First-principles data

IrZnGe (iridium zinc germanide) (P4/nmm) / r2SCAN / C11: 241 GPa / C12: 97.3 GPa / C13: 105 GPa / C33: 279 GPa / C44: 50.8 GPa / C66: 94.2 GPa
Sr2Zn2O2TeS (P3m1) / r2SCAN / C11: 109 GPa / C12: 48.8 GPa / C13: 36.0 GPa / C33: 82.9 GPa / C44: 29.3 GPa / C14: 3.0 GPa
SiSb (C2/m) / r²SCAN+rVV10 / C46: 13.1 GPa
NaGdMgWO6 (P21) / r²SCAN and HSE06 / C11: 242 GPa / C12: 94.4 GPa / C13: 91.9 GPa / C22: 232 GPa / C23: 90.3 GPa / C33: 229 GPa
Ag2AuZn2 (C2/m) / r2SCAN (remark: elastically unstable) / C11: 179 GPa / C12: 63.9 GPa / C13: 94.3 GPa / C22: 167 GPa / C23: 107 GPa / C33: 132 GPa
Na2CuV2O4F6·2H2O (P21/c) / r2SCAN / C11: 120 GPa / C12: 35.3 GPa / C13: 26.8 GPa / C22: 85.6 GPa / C23: 33.8 GPa / C33: 61.1 GPa
Cd5ZnO6 (C2/m) / r2SCAN / C11: 231 GPa / C12: 118 GPa / C13: 116 GPa / C22: 222 GPa / C23: 112 GPa / C33: 229 GPa
Ta-Mo-Au compound Ta5Mo4Au (P4/mmm) / r2SCAN / C11: 352 GPa / C12: 179 GPa / C13: 166 GPa / C33: 340 GPa / C44: 59.2 GPa / C66: 53.9 GPa
YTaN2 (yttrium tantalum nitride) (Pnma) / r2SCAN / C44: 150 GPa / C55: 163 GPa / C66: 147 GPa
Ba5LaTe6 (barium lanthanum telluride) (C2/m) / r²SCAN+rVV10 / C44: 31.4 GPa / C55: 31.2 GPa / C66: 21.8 GPa / C15: -13.2 GPa / C25: 13.6 GPa / C35: 0.2 GPa
ScPd4Sb (C2/m) / r2SCAN / C11: 224 GPa / C12: 139 GPa / C13: 83.8 GPa / C22: 191 GPa / C23: 123 GPa / C33: 231 GPa
Zr2Te4O11Br2 (P-1) / r²SCAN+rVV10 / C45: -0.6 GPa / C46: 4.6 GPa / C56: 6.7 GPa